crystal & space group & case & theory & surface ionization energy [eV] \\
\hline
melilite-type Ca2CoSi2O7 & - & (110) surface plane, Ca termination above 2 O, from the bulk band edges & HSE06 hybrid DFT & 5.64 \\
Ba3As4 & Fdd2 & (100) surface, ending in As over As and 3 Ba, from the bulk band edges & HSE06 hybrid DFT & 3.38 \\
Fe2P2O7 & #2 & (001) surface plane, 2 O termination above Fe, from the bulk band edges & r2SCAN+U & 5.94 \\
TaNiGa & #216 & (110) surface plane, a half layer of TaNiGa termination above TaNiGa, from the bulk band edges & HSE06 hybrid DFT & 4.56 \\
Sr2CuF6 & #64 & (110) surface plane, a half layer of F termination above Sr, from the bulk band edges & HSE06 hybrid DFT & 7.82 \\
ZnGaON & Pca21 & (110) surface, ending in GaN over GaN, from the bulk band edges & HSE06 hybrid DFT & 6.72 \\
Rb2AgVS4 & Fddd & (010) surface, ending in 2 S over Rb2AgV, from the bulk band edges & HSE06 hybrid DFT & 5.70 \\
CuZnGaTe3 & #8 & (010) surface plane & r2SCAN meta-GGA & 4.95 \\
ordered In0.75Al1.25O3 & #230 & (100) surface plane, a half layer of InAl termination above 2 O, from the bulk band edges & r2SCAN meta-GGA & 7.56 \\
GaGeAsS & #156 & (0001) surface plane, As termination above Ge, from the bulk band edges & HSE06 hybrid DFT & 5.53 \\
ordered Hg0.5Zn0.5S & #31 & (010) surface plane, 8.0 Å film & r2SCAN meta-GGA & 5.96 \\
SrGa2O4 & Ama2 & (100) surface, ending in SrO over GaO, from the bulk band edges & HSE06 hybrid DFT & 7.05 \\